Computed values

Task: estimate the r²SCAN+rVV10 result for suolunite (Ca2Si2O5(OH)2·H2O).
Answer: net magnetic moment 0.00 μB/formula unit

Task: estimate the DFT-r2SCAN result for rock-salt SrS in Fm-3m.
Answer: net magnetic moment 0.00 μB/formula unit

Q: What does DFT-r2SCAN give for CaSbSi2 in #2?
A: The net magnetic moment is 0.00 μB/formula unit.

Q: What does DFT-r2SCAN give for KNa5NiO4 in #9 (remark: another spin order may be lower)?
A: The net magnetic moment is 2.00 μB/formula unit.